## Ta₂Nb₃Ru (Cmmm)
r²SCAN results
mean atoms-in-molecules (AIM) basin volume for Ta: 17.9 Å³
mean atoms-in-molecules (AIM) basin volume for Nb: 15.8 Å³
mean atoms-in-molecules (AIM) basin volume for Ru: 19.8 Å³

## OsTlOCl₄ (C2/m), biaxial ε∥ = +1%, (100) plane
SCAN+rVV10 results
density of states N(E) averaged over approximately EF ± 0.2 eV: 0.443 states/eV per atom